DFT results

## zinc-blende GaN (F-43m), +1.2% biaxial strain in the (110) plane
r2SCAN results
lowest Γ-point phonon frequency excluding acoustic modes (imaginary reported as negative): 523.9 cm-1
mean clamped-ion dielectric constant: 5.599
polarization-averaged long-wavelength refractive index: 2.366
experiment: unstrained GaN (zinc blende, F-43m): electronic permittivity 5.35 (single crystal, 300 K); unstrained GaN (zincblende, F-43m): refractive index 2.25 (at 1550 nm)